First-principles data

Hf2ZrGeO8 [I-42m] was studied in hybrid DFT (HSE06), where its theoretical smallest direct band-gap energy Eg,dir equals 6.08 eV and its bandgap calculated with spin–orbit coupling (SOC) equals 5.99 eV.
copper(II) selenite [P21/c] was studied in hybrid DFT (HSE06), where its theoretical smallest direct band-gap energy Eg,dir equals 3.68 eV.
Within hybrid DFT (HSE06), C7H7Cl2NO2S [P-1] is found to have a theoretical smallest direct band-gap energy Eg,dir of 4.55 eV and a bandgap calculated with spin–orbit coupling (SOC) of 4.50 eV.
Within DFT (r2SCAN), zirconium niobium tungsten nitride (ZrNbWN5) [P21/c] is found to have a theoretical smallest direct band-gap energy Eg,dir of 1.80 eV.
ordered CuAlSe1.5S0.5 [C2] was studied in hybrid DFT (HSE06), where its theoretical smallest direct band-gap energy Eg,dir equals 2.47 eV and its bandgap calculated with spin–orbit coupling (SOC) equals 2.44 eV.
Cr3Ti3Nb2O16 [P1] was studied in hybrid DFT (HSE06), where its theoretical smallest direct band-gap energy Eg,dir equals 1.95 eV.
Within hybrid DFT (HSE06), rubidium sodium yttrium chloride (Rb2NaYCl6) [P21/c] is found to have a theoretical smallest direct band-gap energy Eg,dir of 6.75 eV and a bandgap calculated with spin–orbit coupling (SOC) of 6.73 eV.
CsMnGe2Br8 [P-1] was studied in hybrid DFT (HSE06), where its theoretical smallest direct band-gap energy Eg,dir equals 1.13 eV.
Within hybrid DFT (HSE06), AuTa2F12 [P-1] is found to have a theoretical smallest direct band-gap energy Eg,dir of 3.76 eV and a bandgap calculated with spin–orbit coupling (SOC) of 3.04 eV.
Within hybrid DFT (HSE06), sodium lead oxide (Na6PbO5) [I4mm] is found to have a theoretical smallest direct band-gap energy Eg,dir of 2.74 eV, a bandgap calculated with spin–orbit coupling (SOC) of 2.62 eV and a theoretical direct gap Eg,dir with spin-orbit coupling included of 2.77 eV.
magnesium metasilicate perovskite was studied in hybrid DFT (HSE06), where its theoretical smallest direct band-gap energy Eg,dir equals 8.04 eV. Measurements on MgSiO3 (enstatite, Pbca) find a band gap of 8.8 eV (300 K, normal-incidence specular reflectance).
Within DFT (r2SCAN), fersmite (calcium metaniobate) is found to have a theoretical smallest direct band-gap energy Eg,dir of 4.31 eV.
Fr3Sb2Cl9 [P-3m1] was studied in r²SCAN+rVV10, where its theoretical smallest direct band-gap energy Eg,dir equals 2.58 eV, its bandgap calculated with spin–orbit coupling (SOC) equals 2.22 eV and its theoretical direct gap Eg,dir with spin-orbit coupling included equals 2.38 eV.
Within hybrid DFT (HSE06), C11H9Cl2N3O [P-1] is found to have a theoretical smallest direct band-gap energy Eg,dir of 4.44 eV and a bandgap calculated with spin–orbit coupling (SOC) of 4.41 eV.
cadmium metavanadate [Pbcn] was studied in DFT (r2SCAN), where its theoretical smallest direct band-gap energy Eg,dir equals 2.65 eV.
Within hybrid DFT (HSE06), C19H15ClN4O [Cc] is found to have a theoretical smallest direct band-gap energy Eg,dir of 3.58 eV and a bandgap calculated with spin–orbit coupling (SOC) of 3.58 eV.